First-principles data

La$_{2}$Co$_{3}$IrAs$_{4}$ (lanthanum cobalt iridium arsenide) (P$\bar{4}$m2) / r2SCAN / free-carrier plasma frequency: 2.44 eV / Fermi-surface rms average of v$_{F}$: 2.88 ×10⁵ m/s / interconnect figure of merit ρλ: 27.5 ×10⁻¹⁶ Ω m² / lowest plasma frequency ω$_{p}$: 1.93 eV / maximum plasma energy ħω_p: 2.65 eV / product of resistivity and electron mean free path along the most favourable axis: 24.1 ×10⁻¹⁶ Ω m²
Nb$_{10}$Ge$_{7}$ (niobium germanide) (P$\bar{3}$1m) / r2SCAN / free-carrier plasma frequency: 2.72 eV / Fermi-surface rms average of v$_{F}$: 2.88 ×10⁵ m/s / interconnect figure of merit ρλ: 21.1 ×10⁻¹⁶ Ω m² / lowest plasma frequency ω$_{p}$: 2.63 eV / maximum plasma energy ħω_p: 2.77 eV / product of resistivity and electron mean free path along the most favourable axis: 20.1 ×10⁻¹⁶ Ω m²
Ruddlesden-Popper Fe$_{2}$O$_{7}$Sr$_{3}$ / r2SCAN+U / free-carrier plasma frequency: 2.32 eV / Fermi-surface rms average of v$_{F}$: 5.68 ×10⁵ m/s / interconnect figure of merit ρλ: 57.9 ×10⁻¹⁶ Ω m² / lowest plasma frequency ω$_{p}$: 0.67 eV / maximum plasma energy ħω_p: 2.81 eV / product of resistivity and electron mean free path along the most favourable axis: 40.6 ×10⁻¹⁶ Ω m²
YCrRh$_{4}$Ga$_{2}$ intermetallic (P4/mmm) / r2SCAN / free-carrier plasma frequency: 1.00 eV / Fermi-surface rms average of v$_{F}$: 1.57 ×10⁵ m/s / interconnect figure of merit ρλ: 88.1 ×10⁻¹⁶ Ω m² / lowest plasma frequency ω$_{p}$: 0.82 eV / maximum plasma energy ħω_p: 1.08 eV / product of resistivity and electron mean free path along the most favourable axis: 76.4 ×10⁻¹⁶ Ω m²
La4PS3 (Pm-3m) / r2SCAN+rVV10 / free-carrier plasma frequency: 4.84 eV / Fermi-surface rms average of v$_{F}$: 7.28 ×10⁵ m/s / interconnect figure of merit ρλ: 15.5 ×10⁻¹⁶ Ω m²
InSn$_{5}$ intermetallic (Cmmm) / r2SCAN / free-carrier plasma frequency: 9.43 eV / Fermi-surface rms average of v$_{F}$: 13.3 ×10⁵ m/s / interconnect figure of merit ρλ: 7.70 ×10⁻¹⁶ Ω m² / lowest plasma frequency ω$_{p}$: 9.39 eV / maximum plasma energy ħω_p: 9.51 eV / product of resistivity and electron mean free path along the most favourable axis: 7.62 ×10⁻¹⁶ Ω m²
SrPtIn$_{3}$ intermetallic (I4mm) / r2SCAN / free-carrier plasma frequency: 5.37 eV / Fermi-surface rms average of v$_{F}$: 8.14 ×10⁵ m/s / interconnect figure of merit ρλ: 14.5 ×10⁻¹⁶ Ω m² / lowest plasma frequency ω$_{p}$: 5.15 eV / maximum plasma energy ħω_p: 5.47 eV / product of resistivity and electron mean free path along the most favourable axis: 13.3 ×10⁻¹⁶ Ω m²
Y$_{6}$Mg$_{5}$Ag intermetallic (Cmmm) / r2SCAN / free-carrier plasma frequency: 2.85 eV / Fermi-surface rms average of v$_{F}$: 2.90 ×10⁵ m/s / interconnect figure of merit ρλ: 19.2 ×10⁻¹⁶ Ω m² / lowest plasma frequency ω$_{p}$: 2.69 eV / maximum plasma energy ħω_p: 2.97 eV / product of resistivity and electron mean free path along the most favourable axis: 17.5 ×10⁻¹⁶ Ω m²
Mo$_{3}$ReBe$_{8}$ intermetallic (P3m1) / r2SCAN / free-carrier plasma frequency: 3.99 eV / Fermi-surface rms average of v$_{F}$: 5.35 ×10⁵ m/s / interconnect figure of merit ρλ: 18.1 ×10⁻¹⁶ Ω m² / lowest plasma frequency ω$_{p}$: 3.73 eV / maximum plasma energy ħω_p: 4.47 eV / product of resistivity and electron mean free path along the most favourable axis: 15.5 ×10⁻¹⁶ Ω m²
Ba$_{2}$AlBiSb (barium aluminum bismuth antimonide) (Pmmn) / r2SCAN+rVV10 / free-carrier plasma frequency: 2.70 eV / Fermi-surface rms average of v$_{F}$: 5.87 ×10⁵ m/s / interconnect figure of merit ρλ: 44.4 ×10⁻¹⁶ Ω m² / lowest plasma frequency ω$_{p}$: 0.82 eV / maximum plasma energy ħω_p: 4.18 eV / product of resistivity and electron mean free path along the most favourable axis: 20.5 ×10⁻¹⁶ Ω m²
RuCu$_{2}$Al$_{3}$ intermetallic (P4/mmm) / r2SCAN / free-carrier plasma frequency: 5.56 eV / Fermi-surface rms average of v$_{F}$: 9.66 ×10⁵ m/s / interconnect figure of merit ρλ: 15.9 ×10⁻¹⁶ Ω m² / lowest plasma frequency ω$_{p}$: 4.30 eV / maximum plasma energy ħω_p: 6.09 eV / product of resistivity and electron mean free path along the most favourable axis: 13.6 ×10⁻¹⁶ Ω m²
AlB2-type scandium diboride (P6/mmm) / r2SCAN / free-carrier plasma frequency: 5.57 eV / Fermi-surface rms average of v$_{F}$: 6.49 ×10⁵ m/s / interconnect figure of merit ρλ: 10.6 ×10⁻¹⁶ Ω m² / lowest plasma frequency ω$_{p}$: 5.32 eV / maximum plasma energy ħω_p: 5.69 eV / product of resistivity and electron mean free path along the most favourable axis: 9.97 ×10⁻¹⁶ Ω m²
LaCoAl$_{11}$ intermetallic (C2/m) / r2SCAN / free-carrier plasma frequency: 5.21 eV / Fermi-surface rms average of v$_{F}$: 6.55 ×10⁵ m/s / interconnect figure of merit ρλ: 13.0 ×10⁻¹⁶ Ω m² / lowest plasma frequency ω$_{p}$: 4.17 eV / maximum plasma energy ħω_p: 6.12 eV / product of resistivity and electron mean free path along the most favourable axis: 9.84 ×10⁻¹⁶ Ω m²
Ba$_{6}$RhPt$_{2}$ intermetallic (Pnnm) / r2SCAN / free-carrier plasma frequency: 1.66 eV / Fermi-surface rms average of v$_{F}$: 2.79 ×10⁵ m/s / interconnect figure of merit ρλ: 52.8 ×10⁻¹⁶ Ω m² / lowest plasma frequency ω$_{p}$: 1.09 eV / maximum plasma energy ħω_p: 1.93 eV / product of resistivity and electron mean free path along the most favourable axis: 39.1 ×10⁻¹⁶ Ω m²
Ca$_{2}$InGa intermetallic (P4/mmm) / r2SCAN / free-carrier plasma frequency: 5.81 eV / Fermi-surface rms average of v$_{F}$: 9.18 ×10⁵ m/s / interconnect figure of merit ρλ: 13.8 ×10⁻¹⁶ Ω m² / lowest plasma frequency ω$_{p}$: 5.39 eV / maximum plasma energy ħω_p: 6.02 eV / product of resistivity and electron mean free path along the most favourable axis: 12.7 ×10⁻¹⁶ Ω m²
Au$_{2}$CuHf$_{2}$ScZn$_{3}$ (Amm2) / r2SCAN / free-carrier plasma frequency: 3.54 eV / Fermi-surface rms average of v$_{F}$: 3.90 ×10⁵ m/s / interconnect figure of merit ρλ: 16.9 ×10⁻¹⁶ Ω m² / lowest plasma frequency ω$_{p}$: 1.95 eV / maximum plasma energy ħω_p: 5.35 eV / product of resistivity and electron mean free path along the most favourable axis: 8.54 ×10⁻¹⁶ Ω m²
Ba2HfTaS6 (R-3m, no. 166) / r2SCAN / free-carrier plasma frequency: 0.37 eV / Fermi-surface rms average of v$_{F}$: 1.49 ×10⁵ m/s / interconnect figure of merit ρλ: 592 ×10⁻¹⁶ Ω m² / lowest plasma frequency ω$_{p}$: 0.31 eV / maximum plasma energy ħω_p: 0.40 eV / product of resistivity and electron mean free path along the most favourable axis: 504 ×10⁻¹⁶ Ω m²
Cr$_{5}$Si$_{3}$ (chromium silicide) (I4/mcm) / r2SCAN / free-carrier plasma frequency: 1.35 eV / Fermi-surface rms average of v$_{F}$: 1.23 ×10⁵ m/s / interconnect figure of merit ρλ: 36.3 ×10⁻¹⁶ Ω m² / lowest plasma frequency ω$_{p}$: 1.01 eV / maximum plasma energy ħω_p: 1.86 eV / product of resistivity and electron mean free path along the most favourable axis: 21.2 ×10⁻¹⁶ Ω m²
VIr2Pd (Ama2) / r2SCAN / free-carrier plasma frequency: 3.78 eV / Fermi-surface rms average of v$_{F}$: 3.24 ×10⁵ m/s / interconnect figure of merit ρλ: 12.6 ×10⁻¹⁶ Ω m² / lowest plasma frequency ω$_{p}$: 3.02 eV / maximum plasma energy ħω_p: 4.25 eV / product of resistivity and electron mean free path along the most favourable axis: 9.96 ×10⁻¹⁶ Ω m²
Ca$_{3}$IrAl$_{3}$Si$_{2}$ (calcium iridium aluminum silicide) (P$\bar{6}$2m) / r2SCAN / free-carrier plasma frequency: 3.65 eV / Fermi-surface rms average of v$_{F}$: 3.65 ×10⁵ m/s / interconnect figure of merit ρλ: 16.7 ×10⁻¹⁶ Ω m² / lowest plasma frequency ω$_{p}$: 2.75 eV / maximum plasma energy ħω_p: 4.03 eV / product of resistivity and electron mean free path along the most favourable axis: 14.6 ×10⁻¹⁶ Ω m²
Sr$_{5}$Al$_{2}$Bi intermetallic (I4/mcm) / r2SCAN / free-carrier plasma frequency: 1.62 eV / Fermi-surface rms average of v$_{F}$: 3.03 ×10⁵ m/s / interconnect figure of merit ρλ: 64.4 ×10⁻¹⁶ Ω m² / lowest plasma frequency ω$_{p}$: 1.43 eV / maximum plasma energy ħω_p: 1.70 eV / product of resistivity and electron mean free path along the most favourable axis: 57.3 ×10⁻¹⁶ Ω m²
HfZr$_{2}$In intermetallic (P4/mmm) / r2SCAN / free-carrier plasma frequency: 3.77 eV / Fermi-surface rms average of v$_{F}$: 4.07 ×10⁵ m/s / interconnect figure of merit ρλ: 14.5 ×10⁻¹⁶ Ω m² / lowest plasma frequency ω$_{p}$: 3.70 eV / maximum plasma energy ħω_p: 3.81 eV / product of resistivity and electron mean free path along the most favourable axis: 14.4 ×10⁻¹⁶ Ω m²
V$_{2}$Ni$_{3}$Ru intermetallic (Cmmm) / r2SCAN / free-carrier plasma frequency: 3.23 eV / Fermi-surface rms average of v$_{F}$: 2.24 ×10⁵ m/s / interconnect figure of merit ρλ: 12.5 ×10⁻¹⁶ Ω m² / lowest plasma frequency ω$_{p}$: 2.63 eV / maximum plasma energy ħω_p: 3.72 eV / product of resistivity and electron mean free path along the most favourable axis: 9.48 ×10⁻¹⁶ Ω m²
Nb$_{3}$Mo$_{2}$Pd intermetallic (P4/mmm) / r2SCAN / free-carrier plasma frequency: 4.35 eV / Fermi-surface rms average of v$_{F}$: 3.60 ×10⁵ m/s / interconnect figure of merit ρλ: 11.6 ×10⁻¹⁶ Ω m² / lowest plasma frequency ω$_{p}$: 4.20 eV / maximum plasma energy ħω_p: 4.63 eV / product of resistivity and electron mean free path along the most favourable axis: 11.0 ×10⁻¹⁶ Ω m²
Ca$_{2}$Pt$_{4}$Al$_{3}$Sn intermetallic (P$\bar{4}$m2) / r2SCAN / free-carrier plasma frequency: 4.64 eV / Fermi-surface rms average of v$_{F}$: 6.08 ×10⁵ m/s / interconnect figure of merit ρλ: 14.8 ×10⁻¹⁶ Ω m² / lowest plasma frequency ω$_{p}$: 3.26 eV / maximum plasma energy ħω_p: 5.19 eV / product of resistivity and electron mean free path along the most favourable axis: 11.8 ×10⁻¹⁶ Ω m²
fcc lanthanum (Fm$\bar{3}$m) / r2SCAN / free-carrier plasma frequency: 5.39 eV / Fermi-surface rms average of v$_{F}$: 4.52 ×10⁵ m/s / interconnect figure of merit ρλ: 8.12 ×10⁻¹⁶ Ω m²
quadruple perovskite Cu$_{3}$Mn$_{4}$O$_{12}$Y / r2SCAN+U / free-carrier plasma frequency: 2.02 eV / Fermi-surface rms average of v$_{F}$: 3.29 ×10⁵ m/s / interconnect figure of merit ρλ: 42.0 ×10⁻¹⁶ Ω m² / spin polarization of the current: 100 %
Ba$_{3}$Sn$_{5}$ intermetallic (Fdd2) / r2SCAN / free-carrier plasma frequency: 0.93 eV / Fermi-surface rms average of v$_{F}$: 2.05 ×10⁵ m/s / interconnect figure of merit ρλ: 136 ×10⁻¹⁶ Ω m² / lowest plasma frequency ω$_{p}$: 0.55 eV / maximum plasma energy ħω_p: 1.10 eV / product of resistivity and electron mean free path along the most favourable axis: 102 ×10⁻¹⁶ Ω m²
CaAg$_{6}$Zn$_{6}$ intermetallic (Immm) / r2SCAN / free-carrier plasma frequency: 5.89 eV / Fermi-surface rms average of v$_{F}$: 8.52 ×10⁵ m/s / interconnect figure of merit ρλ: 12.8 ×10⁻¹⁶ Ω m² / lowest plasma frequency ω$_{p}$: 5.73 eV / maximum plasma energy ħω_p: 6.02 eV / product of resistivity and electron mean free path along the most favourable axis: 12.3 ×10⁻¹⁶ Ω m²
NiAu$_{3}$Zn$_{6}$ intermetallic (P2$_{1}$/m) / r2SCAN / free-carrier plasma frequency: 6.49 eV / Fermi-surface rms average of v$_{F}$: 9.03 ×10⁵ m/s / interconnect figure of merit ρλ: 11.1 ×10⁻¹⁶ Ω m² / lowest plasma frequency ω$_{p}$: 5.24 eV / maximum plasma energy ħω_p: 7.52 eV / product of resistivity and electron mean free path along the most favourable axis: 8.46 ×10⁻¹⁶ Ω m²
Sr3Ru4Sn4 (I-43m) / r2SCAN / free-carrier plasma frequency: 2.10 eV / Fermi-surface rms average of v$_{F}$: 2.48 ×10⁵ m/s / interconnect figure of merit ρλ: 29.0 ×10⁻¹⁶ Ω m²
La$_{3}$RhGe$_{2}$ (lanthanum rhodium germanide) (Pnma) / r2SCAN / free-carrier plasma frequency: 0.92 eV / Fermi-surface rms average of v$_{F}$: 2.45 ×10⁵ m/s / interconnect figure of merit ρλ: 150 ×10⁻¹⁶ Ω m² / lowest plasma frequency ω$_{p}$: 0.67 eV / maximum plasma energy ħω_p: 1.16 eV / product of resistivity and electron mean free path along the most favourable axis: 104 ×10⁻¹⁶ Ω m²